We ran DFT-HSE06 on Li3La3PbSn2 [P-62m] and found that its computed electronic band gap is 0.00 eV. When BPS4 [I222] is calculated with r2SCAN+rVV10, the shear modulus of elasticity is 10 GPa and the modulus of elasticity is 25 GPa. When cementite-type Cr₃C is calculated with MS-PBEl, the DOS within ~0.4 eV of E_F is 0.759 states/eV per atom. When Fe7Ti3O15 [Cc] is calculated with r2SCAN+U shifted to the HSE06 gap, the n(0) is 2.44, the electronic contribution to the dielectric constant is 5.96, the real part of the complex refractive index at 589 nm is 2.55, the long-wavelength birefringence is 0.139, the refractive-index anisotropy at 589 nm is 0.126 and the E_onset (direct absorption, α = 1/μm) is 1.53 eV.